calcium stannate (CaSnO3) (R-3, no. 148), temperature: 300 | Boltzmann equation in r²SCAN | orientationally averaged κ_lat at 300 K from r2SCAN: 12.4 W/(m·K) | worst-direction phonon thermal conductivity k_ph at 300 K (Boltzmann transport, r2SCAN): 9.51 W/(m·K) | r2SCAN Boltzmann-transport lattice thermal conductivity anisotropy (highest/lowest direction) at 300 K: 1.45 | mean relative phonon linewidth at 300 K (BTE, r2SCAN): 1.48 % | r2SCAN BTE coherent share of κ_lat at 300 K: 2.30 % [expt.: CaSnO3 (Pnma): thermal conductivity 0.03 W/(cm K), or 3 W/(m K) (337.4 K, specimen density 5.08 g/cm3, 0.57% water absorption, second run)]
GaSiO3 (C2/c), temperature: 300 | Boltzmann equation in r²SCAN | orientationally averaged κ_lat at 300 K from r2SCAN: 8.8 W/(m·K) | worst-direction phonon thermal conductivity k_ph at 300 K (Boltzmann transport, r2SCAN): 5.22 W/(m·K) | r2SCAN Boltzmann-transport lattice thermal conductivity anisotropy (highest/lowest direction) at 300 K: 2.74 | mean relative phonon linewidth at 300 K (BTE, r2SCAN): 1.50 % | r2SCAN BTE coherent share of κ_lat at 300 K: 3.00 %